First-principles data

1. Ag2GeMgTe4 (space group I-42m): r2SCAN+rVV10 unit cell volume (Z = 2) 503.2 Å³
2. Nb2MoAl7Co (space group Cm): vdW-DF2 unit cell volume (Z = 2) 351.1 Å³
3. Hf3N5OTa (space group P1): HSE06 unit cell volume 249.8 Å³, number of formula units Z 2
4. GeLaMn2N (space group Cmcm): r2SCAN unit cell volume 333.2 Å³, number of formula units Z 4